Computed values

Task: estimate the r2SCAN+rVV10 result for monoclinic Mg3Sb2As4 (C2/m, monoclinic).
Answer: formation energy -0.30 eV per atom